Simulation summary

With DFT-PBE, we obtain for Bi2O3 (bismuth sesquioxide) [Pccn] a volume of the unit cell (Z = 4) of 401.6 Å³.
With MACE-MPA-0 (machine-learned potential), we obtain for ordered Si0.5Ge0.5O2 [Cmmm] a unit-cell volume of 106.4 Å³ and a number of atoms in the cell of 12.